r²SCAN+D3(BJ) predicts that alpha-KrF₂ (at 2 GPa) (remark: doubtful) has a hole effective mass mh* harmonically averaged over directions of 2.657 m0.
DFT (r2SCAN) gives CaLa2Pd (Cmcm) a Ca 3d partial density of states at the Fermi level per eV per Ca atom of 0.41, a La 5d partial density of states at the Fermi level per eV per La atom of 1.15, a La 4f partial density of states at the Fermi level per eV per La atom of 0.096 and a Pd 4d partial density of states at the Fermi level per eV per Pd atom of 0.10.
r²SCAN+rVV10 predicts that Y₈CuAs₃Te₄ (R-3m) has an Y–Cu nearest-neighbor distance of 2.83 Å, an Y–As nearest-neighbor distance of 2.86 Å and an Y–Te nearest-neighbor distance of 3.10 Å.
DFT (r2SCAN) predicts that InAl2GaPSb3 (Cm) has a CBM effective mass of 0.16 m0.
DFT (r2SCAN) gives HfZr₄N (C2/c) a hafnium 5d occupation number per atom of 2.9, a mean energy of the filled hafnium 5d states measured from the Fermi level of -1.27 eV, a zirconium 4d occupation number per atom of 2.9, a mean energy of the filled zirconium 4d states measured from the Fermi level of -1.61 eV, a nitrogen 2p occupation number per atom of 4.1 and a mean energy of the filled nitrogen 2p states measured from the Fermi level of -4.73 eV.
r²SCAN+rVV10 predicts that Ge₃Te₄ (C2/m) has a Re(ε) at 633 nm of 17 and an imaginary part of the dielectric constant at a wavelength of 633 nm of 19.
DFT (r2SCAN) gives NaSc3(H2PO3)6(HPO3)2 (P-1) a density of states effective mass for electrons of 19 m0, an electron effective density of states (Nc) at 300 K of 2e+21 cm⁻³, an energy separation between the two lowest conduction bands of 0.00 eV, an effective mass of a hole (m*h) of 30 m0, a valence-band density-of-states effective mass of 16 m0 and an effective valence band density of states (300 K) of 1.7e+21 cm⁻³.
G₀W₀@r²SCAN gives Si₃H₄ (P2₁/m) a smallest direct quasiparticle gap from G0W0 on top of r2SCAN of 3.97 eV and a direct QP gap minus fundamental QP gap (G_0W_0 from r2SCAN) of 0.00 eV.
hybrid DFT (HSE06) predicts that the (010) face of Y₃Ni₂Si₂ (Immm) (4.1 Å film) has a density of electronic states g(E) within roughly 0.2 eV on either side of the Fermi level of 0.692 states/eV per atom.
r²SCAN+SOC predicts that holes in the valence band of K₃Ta(O₂)₄ (I-42m) (remark: The holes are so heavy that they may hop rather than move in bands, which the calculation assumes) has a Seebeck coefficient α for a doping density of 1e+18/cm³ at 300 K of 736 μV K⁻¹, a Seebeck coefficient α for a doping density of 1e+19/cm³ at 300 K of 537 μV K⁻¹, a Seebeck coefficient α for a doping density of 1e+20/cm³ at 300 K of 340 μV K⁻¹ and a Seebeck coefficient α for a doping density of 1e+21/cm³ at 300 K of 150 μV K⁻¹.
DFT (r2SCAN) gives a random alloy of ZnO0.967S0.033 (P63mc) a volume of 12.0 Å^3/atom.
r²SCAN+U predicts that CoNb2O6 (C2/m) has a density of states effective mass for electrons of 3.1 m0, an electron effective density of states (Nc) at 300 K of 1.4e+20 cm⁻³, a separation between the lowest conduction band and the next one of the same spin of 0.04 eV, an effective mass of a hole (m*h) of 4.6 m0, a valence-band density-of-states effective mass of 3.7 m0 and an effective valence band density of states (300 K) of 1.8e+20 cm⁻³.
DFT (r2SCAN) predicts that Ni2BeSi2 (P-3m1) has a Ni 3d partial density of states at the Fermi level per eV per Ni atom of 0.25 and a Si 3p partial density of states at the Fermi level per eV per Si atom of 0.17.
r²SCAN+rVV10 predicts that SrSb₃Se₆ (P2₁/m) has a resistivity–mean free path product along the worst axis of 234 ×10⁻¹⁶ Ω m².
DFT (r2SCAN) gives AgCu₃Ta₄O₁₂ (Im-3) a calculated smallest valence-to-conduction band separation at the same k-point of 0.17 eV and a calculated Eg (with SOC) of 0.15 eV.
DFT (r2SCAN) gives GaAl7O12 (R-3) an oxygen 2p occupation number per atom of 5.1 and a barycentre of the filled part of the O 2p band referenced to the valence band edge Ev of -2.45 eV.
DFT (r2SCAN) gives Ni2Se3 (R-3c) a resistivity–mean free path product along the worst axis of 21.2 ×10⁻¹⁶ Ω m².
DFT (r2SCAN) predicts that B20 RhSi (P2₁3) has a compression modulus of 246 GPa.
DFT (r2SCAN) predicts that the (100) face of Al₂IrO₆ (P4₂/mnm) (top layer 3 O, then Al₂Ir) has a mean in-plane tensile surface stress of 1.1 N/m.
hybrid DFT (HSE06) predicts that TiCuSiTe (P4/nmm) has a calculated electronic band gap of 0.00 eV.
DFT (r2SCAN) predicts that Sr₂AuGa₅ (Cmcm) has a reflection dip wavelength λ_dip of 490 nm and a reflectivity at the dip of 56 %.
r²SCAN+rVV10 predicts that C₂H₅FeN₂O₃S (C2/c) has a CBM effective mass of 22.00 m0.
r²SCAN with hybrid band edges predicts that Si covered by AlLuO₃ (remark: a learned potential made the glass; this method failed its lab check) has a conduction-edge offset (AlLuO₃ minus Si) of 1.73 eV and a valence-edge offset (barrier for holes from Si into AlLuO₃) of 3.55 eV. As measured, the interface of Si with LuAlO3 (hexagonal) has a conduction band offset of 2 eV (LuAlO3's edge is the higher, film, internal photoemission).
DFT (r2SCAN) predicts that LaAg₃Al₂ (Cmmm) has a compression modulus of 90 GPa.